crystal; space group; method; result
ordered In0.4Ga0.4Al0.2Sb; C2; HSE06; computed band gap 0.74 eV
CSi7; I-42m; r²SCAN; "crystal density 2.527 g cm⁻³; mean nearest-neighbor separation 2.096 Å; cell parameter a 5.173 Å; unit cell dimension c 10.24 Å; mean distance between the carbon site and the 4 closest atoms 1.947 Å"